{"formula": "Sc4InC2Bi", "sg": "P-6m2", "xc": "r2SCAN", "remark": "metallic, and in good metals electrons carry most of the heat", "ratio of bulk modulus to shear modulus": 1.61, "P-wave velocity VP [km s⁻¹]": 5.41, "vt [km s⁻¹]": 3.16, "average speed of sound [km s⁻¹]": 3.50, "Debye temperature (ΘD) [K]": 393, "minimum lattice thermal conductivity κ_min [W m⁻¹ K⁻¹]": 0.93}